First-principles data

rev-vdW-DF2 gives HgTaS<sub>2</sub> (P6<sub>3</sub>/mmc, no. 194) a ρ of 8.50 g/cc and a D(E<sub>F</sub>) of 0.62 per eV per atom.
r²SCAN+rVV10 gives AsF<sub>5</sub> (I4, no. 79) a ρ of 3.68 g/cc, a decomposition energy ΔE<sub>d</sub> (compound minus competing phases) of 9 meV per atom and an energy of cohesion of 3.49 eV/atom.
r²SCAN+U gives Mg<sub>4</sub>Mn<sub>5</sub>(AsO<sub>4</sub>)<sub>6</sub> (P2<sub>1</sub>/c, no. 14) a ρ of 4.08 g/cc and a decomposition energy ΔE<sub>d</sub> (compound minus competing phases) of 15 meV per atom.
r2SCAN gives LaPdH3 (P-6m2) a ρ of 5.89 g/cc and an energy of cohesion of 3.51 eV/atom.
r2SCAN gives CsKYTaO5 (P4/nmm) a ρ of 5.74 g/cc and an energy of cohesion of 6.02 eV/atom.
r²SCAN+rVV10 predicts that Rb<sub>2</sub>CaCdBr<sub>6</sub> (Fm-3m, no. 225) has a ρ of 3.91 g/cc, a decomposition energy ΔE<sub>d</sub> (compound minus competing phases) of 47 meV per atom and an energy of cohesion of 3.20 eV/atom.
PBEsol predicts that L12 Ag<sub>3</sub>In (-1.5% biaxial strain in the (001) plane) (remark: doubtful: the k-mesh, or the interpolation on it, may be too coarse) has a ρ of 10.27 g/cc, a longest In bond length in the first coordination shell of 2.949 Å and a (001) out-of-plane strain of 2.929 %.
r²SCAN+U gives Cr2MoO6 (P42/mnm) a ρ of 5.29 g/cc.
r²SCAN+rVV10 gives Sc<sub>2</sub>SbTe (P6<sub>3</sub>/mmc, no. 194) a ρ of 5.58 g/cc, a decomposition energy ΔE<sub>d</sub> (compound minus competing phases) of -15 meV per atom, an energy of cohesion of 4.72 eV/atom and a D(E<sub>F</sub>) of 0.61 per eV per atom.
r²SCAN+rVV10 predicts that ilmenite FeTiO<sub>3</sub> has a ρ of 4.95 g/cc, a decomposition energy ΔE<sub>d</sub> (compound minus competing phases) of 23 meV per atom and an energy of cohesion of 6.27 eV/atom. Measurements on it find a density of 4.75 g/cm³ (ilmenite).
r2SCAN predicts that Li<sub>2</sub>IrPd (Pmm2, no. 25) has a ρ of 9.69 g/cc, a decomposition energy ΔE<sub>d</sub> (compound minus competing phases) of 62 meV per atom, an energy of cohesion of 3.88 eV/atom and a D(E<sub>F</sub>) of 0.32 per eV per atom.
r2SCAN gives MoH<sub>2</sub> (P6<sub>3</sub>mc, no. 186) a ρ of 7.82 g/cc, a decomposition energy ΔE<sub>d</sub> (compound minus competing phases) of 61 meV per atom, an energy of cohesion of 3.36 eV/atom and a D(E<sub>F</sub>) of 0.27 per eV per atom.
r2SCAN predicts that Rb3GdCu2S4 (R-3m) has a ρ of 4.42 g/cc, a decomposition energy ΔE<sub>d</sub> (compound minus competing phases) of 37 meV per atom and an energy of cohesion of 3.91 eV/atom.
r2SCAN gives D019 Co3Pt (P63/mmc) a ρ of 12.88 g/cc, a decomposition energy ΔE<sub>d</sub> (compound minus competing phases) of -49 meV per atom, an energy of cohesion of 5.08 eV/atom and a D(E<sub>F</sub>) of 0.49 per eV per atom.
r²SCAN+U+rVV10 gives KNiO2 (C2/m) a ρ of 4.64 g/cc and a decomposition energy ΔE<sub>d</sub> (compound minus competing phases) of 19 meV per atom.
PBE gives K<sub>4</sub>BeP<sub>2</sub> (R-3m, no. 166) a ρ of 1.65 g/cc, a decomposition energy ΔE<sub>d</sub> (compound minus competing phases) of -73 meV per atom and an energy of cohesion of 2.42 eV/atom.
r2SCAN predicts that K<sub>3</sub>Na<sub>2</sub>Th<sub>2</sub>F<sub>13</sub> (Amm2, no. 38) has a ρ of 4.73 g/cc, a decomposition energy ΔE<sub>d</sub> (compound minus competing phases) of 60 meV per atom and an energy of cohesion of 5.13 eV/atom.
r2SCAN gives BaSrSnO<sub>4</sub> (Cmc2<sub>1</sub>, no. 36) a ρ of 6.17 g/cc, a decomposition energy ΔE<sub>d</sub> (compound minus competing phases) of 17 meV per atom and an energy of cohesion of 5.25 eV/atom.
r2SCAN predicts that Lu2Au2In (P42/mnm) has a ρ of 12.91 g/cc, a decomposition energy ΔE<sub>d</sub> (compound minus competing phases) of -14 meV per atom, an energy of cohesion of 4.45 eV/atom and a D(E<sub>F</sub>) of 0.50 per eV per atom.
r2SCAN predicts that Mo<sub>3</sub>Zn<sub>2</sub>C (P4<sub>1</sub>32, no. 213) has a ρ of 9.05 g/cc, a decomposition energy ΔE<sub>d</sub> (compound minus competing phases) of 28 meV per atom, an energy of cohesion of 4.65 eV/atom and a D(E<sub>F</sub>) of 0.26 per eV per atom.
r2SCAN gives HfFeP (Pnma) a ρ of 10.45 g/cc, a decomposition energy ΔE<sub>d</sub> (compound minus competing phases) of 2 meV per atom, an energy of cohesion of 5.76 eV/atom and a D(E<sub>F</sub>) of 0.39 per eV per atom.
PBE predicts that NaCuMnS<sub>2</sub> (P2/m, no. 10) has a ρ of 3.77 g/cc, a decomposition energy ΔE<sub>d</sub> (compound minus competing phases) of -20 meV per atom and an energy of cohesion of 3.64 eV/atom.
PBEsol gives MoTaC<sub>2</sub> (P-3m1, no. 164) a ρ of 11.50 g/cc, a mean NN distance of 2.216 Å, a lattice constant a of 2.976 Å, a lattice constant c of 5.668 Å and a mean Ta-site bond distance (CN = 6) of 2.250 Å.
r²SCAN+U gives Na<sub>2</sub>LiVF<sub>6</sub> (C2/m, no. 12) a ρ of 3.21 g/cc and a decomposition energy ΔE<sub>d</sub> (compound minus competing phases) of 13 meV per atom.